First-principles data

Within r2SCAN+rVV10, CuHPO₃·2H₂O (#14) is found to have an electron mass parallel to the c-axis of 7.8 m0.
Within r2SCAN+rVV10 with HSE06 band edges, O_As in As1 In1 Te1 Zn1 (#160) is found to have a (1+/0) level relative to the valence band maximum of 0.87 eV, a (1+/0) level's depth below the conduction band minimum of 0.14 eV, a (0/1-) level relative to the valence band maximum of 0.96 eV and a (0/1-) level's depth below the conduction band minimum of 0.05 eV.
Within DFT (r2SCAN), Ca1 Mg3 Rh4 (#123) is found to have an imaginary part of the dielectric constant due to interband transitions at 3 eV of 7.8 and an imaginary part of the dielectric constant due to interband transitions at 5 eV of 5.1.
base-centered orthorhombic (BCO) TiNi was studied in DFT (r2SCAN), where its density equals 6.55 g cm⁻³, its E_compound − E_competing phases equals -33 meV/atom, its cohesive energy per atom equals 5.05 eV/atom and its DOS(EF) equals 0.38 per eV per atom. As measured, TiNi (phase not stated) has a density of 6.5 g/cm³ (296 K, Nitinol 55, 55 wt% Ni).